Simulation summary

- monoclinic Mg$_3$O$_4$V in P2/c, no. 13, temperature: 300, grain: 20: HSE06 hybrid DFT (remark: without scattering by spins) κ$_L$ along the highest-κ$_L$ direction (BTE, HSE06, 300 K) 25.57 W/mK, mean lattice contribution to the thermal conductivity at 300 K with all elements monoisotopic (Boltzmann equation, HSE06) 23.75 W/mK, a-axis lattice thermal conductivity at 300 K (BTE, HSE06) 24.65 W/mK, lattice thermal conductivity along the b axis at 300 K from the Boltzmann transport equation with HSE06 19.69 W/mK, lattice thermal conductivity along the c axis at 300 K (BTE, HSE06) 25.00 W/mK
- AsGa: HSE06 hybrid DFT κ$_L$ along the highest-κ$_L$ direction (BTE, HSE06, 300 K) 45.05 W/mK